Calculated properties

| formula | symmetry | system | functional | remark | result |
|---|---|---|---|---|---|
| low quartz (SiO₂) | - | F–vacancy defect pair (F_O–V_Si) | HSE | - | transition level ε(0/+) measured from the VBM 2.65 eV; donor ionization energy (0/+) 5.13 eV; acceptor ionization energy (−/0) 3.64 eV; transition level ε(−/0) measured down from the CBM 4.15 eV; transition level ε(2−/−) measured from the VBM 4.71 eV; transition level ε(2−/−) measured down from the CBM 3.07 eV |
| LaAgOS | P4/nmm, no. 129 | Ag vacancy | DD-RSH-CAM | The perfect crystal gains by a distortion that a defect or a carrier set off in another calculation, so it is probably unstable at 0 K, and these numbers are for the undistorted form | acceptor ionization energy (−/0) 0.02 eV; transition level ε(−/0) measured down from the CBM 2.79 eV |
| BaYAgTe₃ | Cmcm, no. 63 | Mg at the Y position | HSE | - | acceptor ionization energy (−/0) 0.02 eV; transition level ε(−/0) measured down from the CBM 1.34 eV |
| SrCa₄O₅ | C2/m, no. 12 | F at the O position, site multiplicity 4, Wyckoff letter i, coordinates 0.4, 0, 0.11 | r2SCAN with HSE06 band edges | further charges may be stable | transition level ε(0/+) measured from the VBM 5.13 eV; donor ionization energy (0/+) 0.03 eV |
| SrGa₂O₄ | P2₁, no. 4 | Eu at the Sr position, 2a site at (0.2, 0, 0.04) | r2SCAN with HSE06 band edges | - | transition level ε(0/+) measured from the VBM 2.97 eV; donor ionization energy (0/+) 1.84 eV |
| H-type La₂Si₂O₇ | - | O vacancy, site multiplicity 2, Wyckoff letter i, coordinates 0.06, 0.98, 0.15 | HSE | further charges may be stable | transition level ε(+/2+) measured from the VBM 2.78 eV; transition level ε(+/2+) measured down from the CBM 4.10 eV; transition level ε(0/+) measured from the VBM 3.41 eV; donor ionization energy (0/+) 3.47 eV; acceptor ionization energy (−/0) 6.11 eV; transition level ε(−/0) measured down from the CBM 0.77 eV |
| ScInS₂ | R3̄m, no. 166 | N at the S position | r2SCAN with HSE06 band edges | - | acceptor ionization energy (−/0) 0.00 eV; transition level ε(−/0) measured down from the CBM 0.83 eV |
| low carnegieite (NaAlSiO₄) | - | vanadium at the Al position, 4a site at (0.22, 0.55, -0.0) | DD-RSH-CAM | - | transition level ε(+/2+) measured from the VBM 1.89 eV; transition level ε(+/2+) measured down from the CBM 7.78 eV; transition level ε(0/+) measured from the VBM 3.84 eV; donor ionization energy (0/+) 5.83 eV; acceptor ionization energy (−/0) 7.75 eV; transition level ε(−/0) measured down from the CBM 1.92 eV |
| Ca2MgWO6 | P21/c | W vacancy | r2SCAN with HSE06 band edges | further charges may be stable | transition level ε(4−/2−) measured from the VBM 3.14 eV; transition level ε(4−/2−) measured down from the CBM 1.71 eV |
| amorphous TeO2 | - | Hf on Te's site, mean over sites | r²SCAN | the same calculation in HSE06 failed its lab check; a learned potential made the glass | transition level ε(0/+) measured from the VBM 0.31 eV; acceptor ionization energy (−/0) 2.24 eV |
| 2H-WSe2 | P63/mmc | interstitial N | DD-RSH-CAM | - | transition level ε(0/+) measured from the VBM 0.17 eV; donor ionization energy (0/+) 1.34 eV; acceptor ionization energy (−/0) 0.78 eV; transition level ε(−/0) measured down from the CBM 0.74 eV |
| Ag₂BeSiS₄ | I4̄, no. 82 | S vacancy | r2SCAN with HSE06 band edges | further charges may be stable | transition level ε(0/2+) measured from the VBM 0.74 eV; transition level ε(0/2+) measured down from the CBM 2.64 eV; acceptor ionization energy (−/0) 2.81 eV; transition level ε(−/0) measured down from the CBM 0.57 eV; transition level ε(2−/−) measured from the VBM 3.07 eV; transition level ε(2−/−) measured down from the CBM 0.31 eV |
| K₂AlF₅·H₂O | Cmcm, no. 63 | F vacancy, at (0.2, 0, 0) on a 8e lattice site | r2SCAN with HSE06 band edges | - | transition level ε(0/+) measured from the VBM 6.36 eV; donor ionization energy (0/+) 1.99 eV; acceptor ionization energy (−/0) 7.46 eV; transition level ε(−/0) measured down from the CBM 0.89 eV |
| HfZrO₄ | Pc, no. 7 | Al–Si defect pair (Al_Zr–Si_Hf), compositionally ordered alloy | HSE | some electrons of Al_Zr–Si_Hf(-2) may be the host's own | transition level ε(2−/−) measured from the VBM 5.17 eV; transition level ε(2−/−) measured down from the CBM 0.42 eV |
| ScI3 | R-3 | Zn on Sc's site | DD-RSH-CAM | further charges may be stable | acceptor ionization energy (−/0) 0.81 eV; transition level ε(−/0) measured down from the CBM 3.17 eV |
| Cd₂Sn₂AsP₃ | C2, no. 5 | Sn on the Cd site | r2SCAN+rVV10 with HSE06 band edges | further charges may be stable | transition level ε(+/2+) measured from the VBM 0.94 eV; transition level ε(+/2+) measured down from the CBM 0.02 eV; transition level ε(0/+) measured from the VBM 0.96 eV; donor ionization energy (0/+) 0.01 eV |
| m-HfO₂ | - | La–Li defect pair (La_Hf–Liᵢ) | r²SCAN | some electrons of La_Hf–Li_i(-1) may be the host's own; some electrons of La_Hf–Li_i(-2) may be the host's own | transition level ε(2−/−) measured from the VBM 4.77 eV |
| Zn₂GeSiP₄ | I4̄, no. 82 | Li at the Zn position, multiplicity 2, Wyckoff letter c, fractional position 0, 0.5, 0.25 | HSE | - | acceptor ionization energy (−/0) 0.04 eV; transition level ε(−/0) measured down from the CBM 1.85 eV |
| AgBiSCl2 | Cmcm | Ni on Bi's site | HSE | further charges may be stable | transition level ε(2−/−) measured from the VBM 1.41 eV; transition level ε(2−/−) measured down from the CBM 0.55 eV |
| YAG (Y3Al5O12) | Ia-3d | interstitial Y | r2SCAN with HSE06 band edges | - | transition level ε(2+/3+) measured from the VBM 4.75 eV; transition level ε(2+/3+) measured down from the CBM 1.50 eV |
| Fr3Lu(PO4)2 | P-3m1 | interstitial O | r2SCAN with HSE06 band edges | - | transition level ε(0/+) measured from the VBM 1.11 eV; donor ionization energy (0/+) 4.97 eV; acceptor ionization energy (−/0) 3.38 eV; transition level ε(−/0) measured down from the CBM 2.70 eV; transition level ε(2−/−) measured from the VBM 4.51 eV; transition level ε(2−/−) measured down from the CBM 1.57 eV |
| La₄SiO₈ | Pnma, no. 62 | La self-interstitial | r2SCAN with HSE06 band edges | further charges may be stable | transition level ε(3+/4+) measured from the VBM 0.28 eV; transition level ε(3+/4+) measured down from the CBM 5.42 eV; transition level ε(2+/3+) measured from the VBM 3.91 eV; transition level ε(2+/3+) measured down from the CBM 1.79 eV |
| Zn₃P₂S₈ | P4̄n2, no. 118 | Fe at the Zn position, site multiplicity 4, Wyckoff letter h, frac. coords 0 0.5 0.02 | HSE | - | transition level ε(0/+) measured from the VBM 0.30 eV; donor ionization energy (0/+) 3.15 eV; acceptor ionization energy (−/0) 2.82 eV; transition level ε(−/0) measured down from the CBM 0.64 eV; transition level ε(3−/−) measured from the VBM 3.45 eV; transition level ε(3−/−) measured down from the CBM 0.00 eV |
| LiCaYBr₆ | P3̄1c, no. 163 | Zr at the Y position | HSE | - | transition level ε(0/+) measured from the VBM 2.98 eV; donor ionization energy (0/+) 2.23 eV; acceptor ionization energy (−/0) 4.43 eV; transition level ε(−/0) measured down from the CBM 0.79 eV |